| Crystal | Space group | Case | Functional | Remark | Result |
|---|---|---|---|---|---|
| melt-quenched amorphous O$_{0.6667}$Sn$_{0.3333}$ | - | Ti-for-Sn substitution, mean over sites, Fermi level at the valence band's top, against ω-Ti and grey Sn | DFT (r2SCAN) | the same calculation in HSE06 failed its lab check; a learned potential made the glass | formation energy of the defect with charge +1 -4.48 eV; formation energy of the defect with charge 0 -4.29 eV |
| PbNiUO6 | P312 | - | r2SCAN+U shifted to the HSE06 gap | - | index of refraction at 589 nm for light polarized perpendicular to the c-axis 2.55; n$_c$(589 nm) 2.47 |
| Na$_2$ZnPtO$_4$ | No. 10 | - | DFT (r2SCAN) | - | cell volume per atom 10.9 Å³/atom |
| Sc$_5$Bi$_4$Se | No. 139 | - | DFT (r2SCAN) | - | T$_c$ (μ* = 0.10) 0.27 K; T$_c$ (μ* = 0.16) 0.00 K |